First-principles data

intermetallic Sc<sub>2</sub>AgMg (Cmcm, #63) by HSE06 -> theoretical E<sub>gap</sub> 0.00 eV
Ag<sub>5</sub>BiTe<sub>4</sub> (silver bismuth telluride) (Pmmn, #59) by HSE06 -> theoretical E<sub>gap</sub> 0.40 eV
K<sub>2</sub>YF<sub>5</sub> (potassium yttrium fluoride) (Pnma, #62) by HSE06 -> theoretical E<sub>gap</sub> 9.22 eV
PtCl3I (C2/m), +1.2% biaxial strain in the (001) plane by LC-ωPBE+SOC -> theoretical E<sub>gap</sub> 5.85 eV